Computed values

formula	space group	method	local magnetic moment on Cr [Bohr magnetons]
LiY2CrO6	P2_1/c	r2SCAN+U	0.95